Calculated properties

formula	space group	theory	remark	total magnetic moment [μB per formula unit]
TlBiSe₂	R-3m	HSE06	-	0.00
AcFeO₆I	P312	HSE06	other calculations of this phase find no net moment	4.00
Co₃Al₄	I4/mmm	r²SCAN	another spin order may be lower	3.62
Sr₃YMg₈(PO₄)₈	P3	PBE0	the magnetic order is undecided	1.00
SrFe₂HfO₆	Imm2	PBEsol	not the ground state	5.96
InAlSe₂	I4/mcm	r2SCAN+rVV10	-	0.00
ottemannite Sn₂S₃	Pnma	HSE06+D3	-	0.00
Nb₃W₂Mo₄	P-3m1	vdW-DF3-opt2	-	0.00
NbRhCo₄	F-43m	LDA (VWN)	-	5.04
La2MnVO6	R-3	r2SCAN+U	-	6.0
FeAlF₅	Immm	r²SCAN	other calculations of this phase find no net moment	4.00
Zn₃VSiN₅	P1	r²SCAN	-	0.00
CoMoSi₄	Cmmm	WC	another spin order may be lower	0.83
LaScMn6Rh6P8	P-6m2	PBEsol	another spin order may be lower	4.69
RaPb3	P63/mmc	PBEsol	-	0.00
Mg2Fe2O5	Cmcm	r2SCAN+rVV10	-	0.00